| compound | symmetry | theory | result |
|---|---|---|---|
| C10H7F3N2O2 | P21 | r2SCAN+rVV10 | energy above hull 446 meV/atom; cohesive energy 4.94 eV/atom; density 1.58 g/cm³ |
| monoclinic KNaSe5 | Cm, no. 8 | r2SCAN+rVV10 | energy above hull 26 meV/atom; cohesive energy 2.84 eV/atom; density 4.07 g/cm³ |
| monoclinic Cs2Na3TlO4 | P21/c, no. 14 | DFT-r2SCAN | energy above hull 0.0 meV/atom; cohesive energy 3.11 eV/atom; density 5.23 g/cm³; formation energy with spin-orbit coupling -1.303 eV/atom |
| triclinic C18H12O6Si | P-1, no. 2 | r2SCAN+rVV10 | energy above hull 324 meV/atom; cohesive energy 5.40 eV/atom; density 1.55 g/cm³ |